Calculated properties

At the Boltzmann equation in r2SCAN+rVV10 level, Ge2 P4 Sr3 (P21/c, #14) shows a wave-like tunneling fraction of the lattice thermal conductivity at room temperature from the Boltzmann transport equation with r2SCAN of 5.85 %, a lattice thermal conductivity anisotropy ratio κ_max/κ_min at room temperature (BTE, r2SCAN) of 1.29, a r2SCAN BTE phonon thermal conductivity κ_ph in the direction of poorest heat conduction at room temperature of 4.02 W m-1 K-1, an average phonon broadening relative to mode frequency at room temperature from the BTE with the r2SCAN functional of 1.16 % and a lattice thermal conductivity (κ_xx + κ_yy + κ_zz)/3 at room temperature (r2SCAN, BTE) of 4.53 W m-1 K-1. At the r2SCAN level, Mn3 Ni1 (Fm-3m, #225) shows a Mn 3d orbital occupancy per atom of 5.6, an occupied Mn 3d band centre relative to E_F of -3.41 eV, a Ni 3d orbital occupancy per atom of 8.8 and an occupied Ni 3d band centre relative to E_F of -2.42 eV.